First-principles data

LaIrSi (P213, No. 198) by r2SCAN → cell volume V 263.6 Å³, number of atoms in the cell 12
Mg3PdAu (Cmcm, No. 63) by r2SCAN → cell volume V (20 atoms) 347.7 Å³
CdIn2GeAs4 (I-42m) by r²SCAN+rVV10 → unit-cell volume (16 atoms) 424.2 Å³, volume per atom 26.51 Å³
SrAu4Ga2Al (R-3m, No. 166) by r2SCAN → volume of the unit cell (hexagonal axes) 484.1 Å³, number of atoms in the cell 24
LiCuO (I4/mmm, No. 139) by PBEsol → unit cell volume (Z = 8) 267.6 Å³, volume per atom 11.15 Å³
CoSnBr6 (R-3, No. 148) by PBEsol → unit cell volume (hexagonal axes, Z = 3) 632.9 Å³
Cs2Sn2Br3Cl2I (Amm2) by HSE06 → volume of the unit cell 812.1 Å³, number of formula units Z 2, volume per atom 40.61 Å³
Cd5S3Se2 (R-3m) by PBEsol → unit-cell volume (hexagonal axes) 620.4 Å³, number of formula units Z 3